formula	symmetry	method	result
BiFeO3	Pna2_1	r²SCAN+U	unit cell volume 271.2 Å³; number of formula units Z 4
CoFeNi2	F-43m	PET-OMat-S (machine-learned potential)	unit cell volume (Z = 4) 178.4 Å³
orthorhombic SiP2	Pbam	r²SCAN+rVV10	unit cell volume (Z = 8) 495.8 Å³
B12Nb5	P6/mmm	GGA-PBE	unit cell volume 162.4 Å³; number of formula units Z 1; volume per atom 9.550 Å³
AlCa2CuSi2	P-6m2	r²SCAN	unit cell volume (Z = 1) 130.1 Å³
Fe2AlS4	Fd-3m	r²SCAN	unit cell volume (56 atoms) 1017 Å³; volume per atom 18.16 Å³
Ta3Al	Cmcm	GGA-PBEsol	unit cell volume 273.3 Å³; number of atoms in the cell 16; volume per atom 17.08 Å³
CoGa3Zr3	C2/m	r²SCAN	unit cell volume (Z = 4) 500.9 Å³
La2SnSe4	C2/m	BLYP	unit cell volume (Z = 2) 497.9 Å³
Al2GaP3	P3m1	MACE-MPA-0 (machine-learned potential)	unit cell volume 124.7 Å³; number of atoms in the cell 6
Pd3Pt	Cmmm	r²SCAN	unit cell volume (Z = 2) 119.8 Å³
Ba2O7P2	C2/m	r²SCAN	unit cell volume (22 atoms) 367.2 Å³; volume per atom 16.69 Å³
Mo3Se2Te6W	Cm	rev-vdW-DF2	unit cell volume 582.6 Å³; number of atoms in the cell 24; volume per atom 24.27 Å³
La5Ge5Si2	Cmcm	r²SCAN	unit cell volume 1201 Å³; number of formula units Z 4
Cs2La2CoS5	P3m1	r²SCAN+rVV10	unit cell volume (20 atoms) 584.6 Å³
CsLi(N3)2	P21/m	r²SCAN+rVV10	unit cell volume 286.4 Å³; number of formula units Z 2
TaRu5Si4	P4/mmm	PET-MAD-S 1.6 (machine-learned potential)	unit cell volume (Z = 1) 130.0 Å³
Nb2O8ZnZr	C2/c	HSE	unit cell volume (48 atoms) 553.9 Å³; volume per atom 11.54 Å³
AlCuPd2	Fm-3m	r²SCAN	unit cell volume 217.3 Å³; number of formula units Z 4
AlGaP2	P-4m2	GFN1-xTB (tight binding)	unit cell volume 87.65 Å³; number of atoms in the cell 4
W3Mo5N8	Cm	GGA-PBE	unit cell volume 325.2 Å³; number of atoms in the cell 32
FeO4V	Cmmm	r²SCAN	unit cell volume (12 atoms) 111.4 Å³
CrTcO4Cl	P-1	r²SCAN+U	unit cell volume 215.9 Å³; number of formula units Z 2; volume per atom 15.42 Å³
W2GaC	Cm	r²SCAN+SOC	unit cell volume (Z = 2) 103.8 Å³